DFT results

With r2SCAN, without spin-orbit coupling, at 300 K, we obtain for orthorhombic bismuth tungsten oxide (space group Pbcn) a m*_DOS,e of 3.75 m_e and a DOS effective mass md* for holes of 5.92 m_e. Calculations on monoclinic NbMg2N3 (space group C2/c) with a calculation of effective masses (r2SCAN on HSE06's structure, without spin-orbit coupling) yield a m*_DOS,e of 1.18 m_e, a DOS effective mass md* for holes of 0.78 m_e, an average effective mass of holes of 0.73 m_e, a closest approach in energy of the next band to the lowest conduction band in the vicinity of the CBM of 1.22 eV, a m*e along the lightest axis of 0.38 m_e and a heaviest principal electron mass of 1.20 m_e. Calculations on monoclinic MgSnO4H2 (space group P2_1/c) with r2SCAN+rVV10 yield a m*_DOS,e of 0.35 m_e, a DOS effective mass md* for holes of 7.33 m_e, a closest approach in energy of the next band to the lowest conduction band in the vicinity of the CBM of 1.90 eV, a m*e along the lightest axis of 0.31 m_e, a heaviest principal electron mass of 0.39 m_e and an energy of the lowest opposite-spin conduction state above the conduction band minimum of 0.00 eV.